Calculated properties

- EuLiP (P6₃/mmc): r2SCAN unit cell volume (Z = 2) 122.4 Å³, volume per atom 20.39 Å³
- hcp Ag (P6₃/mmc): LDA cell volume V (2 atoms) 32.39 Å³
- Cd2Hg2S3Se (Pm): HSE06 unit cell volume (8 atoms) 213.2 Å³
- Rh₃(AsO₄)(PO₄)₂ (Cmcm): r2SCAN unit-cell volume (Z = 4) 784.1 Å³
- LaScNiP₂ (P3̄m1): r2SCAN volume of the unit cell (10 atoms) 190.7 Å³
- BaSnS₂ (P2₁/c): r²SCAN+rVV10 cell volume (16 atoms) 448.6 Å³
- Sr5O3 (Cmcm): r2SCAN volume of the conventional unit cell 819.8 Å³, number of formula units Z 4
- CsRbBa3RhTa3O13 (Cmcm): r²SCAN+rVV10 cell volume (88 atoms) 1282 Å³
- Li2NiMoO4 (P-1): r²SCAN+U unit cell volume (Z = 1) 75.36 Å³
- Ca₂CuGa₂ (C2/m): r2SCAN cell volume V (20 atoms) 440.4 Å³, volume per atom 22.02 Å³
- ordered Cd₀.₈Zn₀.₂S₀.₈Te₀.₂ (Imm2): Stillinger-Weber (force field) volume of the unit cell (20 atoms) 505.8 Å³
- Na3TaSeS3 (Cm): HISS unit cell volume (16 atoms) 466.8 Å³
- CaNi₃ZnAl (P2/m): HSE06 volume of the conventional unit cell (Z = 1) 89.78 Å³
- dolomite-type MnSn(BO₃)₂: PBE+U unit cell volume (hexagonal axes, 30 atoms) 316.2 Å³
- layered perovskite Rb₂MnF₄: MACE-MPA-0 (machine-learned potential) (remark: not the ground state) volume of the unit cell (Z = 2) 267.2 Å³
- TaWC₂ (P6̄m2): PBE unit-cell volume 50.75 Å³, number of formula units Z 1
- Sc17CO6N10 (C2/m): r2SCAN volume of the unit cell 767.7 Å³, number of atoms in the cell 68
- BaAlGe (P6̄m2): PBE+D3(BJ) volume of the unit cell 84.69 Å³, number of atoms in the cell 3
- Sn2SiSe4 (P212121): r²SCAN+rVV10 unit cell volume 789.9 Å³, number of formula units Z 4
- Sr₄BaZn (P4/mmm): r²SCAN+SOC volume of the conventional unit cell (Z = 1) 288.6 Å³
- B2 MnAu (Pm-3m): AM05 unit cell volume (Z = 1) 30.91 Å³
- BiInGeO₅ (C2/c): r2SCAN volume of the unit cell (32 atoms) 432.6 Å³, volume per atom 13.52 Å³
- NaH6PO6 (P212121): r2SCAN cell volume V (56 atoms) 529.9 Å³
- PbZrSi₂O₇ (C2): PBEsol volume of the unit cell 286.4 Å³, number of formula units Z 2, volume per atom 13.02 Å³